Simulation summary

a-Ti33.33O66.67, arsenic replacing titanium, site-averaged, EF at the VBM, relative to black As and ω-Ti by r2SCAN meta-GGA (remark: the same calculation in HSE06 failed its lab check; a learned potential made the glass) => ΔEf (charge state +1) 4.45 eV, ΔEf (charge state 0) 7.23 eV, ΔEf (charge state -1) 8.98 eV